DFT results

Formula	Symmetry	Functional	Remark	Result
CsRbIn2O4	I-4	GGA-PBEsol	-	conventional cell volume 317.3 Å³; number of formula units Z 2
NiCuSn$_{8}$	C222, orthorhombic	SevenNet-l3i5 (machine-learned potential)	-	volume of the unit cell (Z = 2) 480.4 Å³
NiSi2	Fm-3m	RPBE	-	cell volume (12 atoms) 165.0 Å³; volume per atom 13.75 Å³
LaW$_{2}$Ge$_{2}$C	P4/mmm, tetragonal	HSE	-	unit cell volume 100.9 Å³; number of formula units Z 1
PbSnSeTe	Amm2	LDA	-	volume of the conventional unit cell 223.6 Å³; number of atoms in the cell 8
ilmenite-type MnNiO$_{3}$	-	r²SCAN	-	unit-cell volume (hexagonal axes) 278.9 Å³; number of formula units Z 6
CdCo$_{3}$O$_{4}$	P$\bar{4}$m2, tetragonal	HSE	not the ground state	cell volume 103.9 Å³; number of atoms in the cell 8
Cs$_{2}$Al$_{2}$SO$_{3}$	R$\bar{3}$m, rhombohedral	PW91	-	cell volume (hexagonal axes, Z = 3) 501.5 Å³
KYS$_{2}$	P$\bar{3}$m1, trigonal	HSE	-	cell volume (4 atoms) 105.0 Å³; volume per atom 26.24 Å³
magnetite (ferrosoferric oxide)	Fd$\bar{3}$m, cubic	r²SCAN+rVV10	-	unit cell volume (Z = 8) 599.0 Å³
Tl$_{4}$In$_{2}$Cr$_{3}$HfTi$_{2}$Se$_{16}$	C2, monoclinic	r²SCAN	-	unit-cell volume 1521 Å³; number of formula units Z 2
SrInSn	P6$_{3}$/mmc, hexagonal	GGA-PBEsol	-	unit-cell volume (Z = 4) 364.4 Å³